First-principles data

pyrochlore lutetium titanate in Fd-3m, Ti(2p) photoemission peak, reference: titanium, in space group 194 by r²SCAN → binding energy relative to the valence band maximum 455.43 eV, shift in binding energy 1.63 eV, initial-state core-level shift -0.17 eV, final-state part of the XPS binding energy shift 1.80 eV